Computed values

HSEsol gives Al1 Ga1 Ti1 Zn1 in Pmmm, orthorhombic a unit cell volume (Z = 1) of 58.50 Å³.
MACE-MPA-0 (machine-learned potential) predicts that CoAg2Cu in P2/m has a unit cell volume of 59.90 Å³ and a number of atoms in the cell of 4.
PET-OMAD-S (machine-learned potential) gives chalcopyrite silver gallium selenide in I-42d, tetragonal a unit cell volume of 388.9 Å³, a number of formula units Z of 4 and a volume per atom of 24.31 Å³.
PBEsol gives Ge3 U5 in I4/mcm, tetragonal a unit cell volume of 637.1 Å³, a number of formula units Z of 4 and a volume per atom of 19.91 Å³.
r2SCAN gives N2 Nb1 Ta1 in P-6m2, hexagonal a unit cell volume of 43.28 Å³ and a number of formula units Z of 1.
rev-vdW-DF2 predicts that ordered PdSi0.5Ge0.5Se3 in Cm, monoclinic has a unit cell volume of 484.1 Å³, a number of atoms in the cell of 20 and a volume per atom of 24.20 Å³.
PBEsol gives Au1 Co4 Ti1 in F-43m, cubic (remark: doubtful) a unit cell volume of 292.1 Å³ and a number of atoms in the cell of 24.
r2SCAN+D4 predicts that Be1 Hg1 S2 in Pmc21, orthorhombic has a unit cell volume (Z = 2) of 153.4 Å³ and a volume per atom of 19.17 Å³.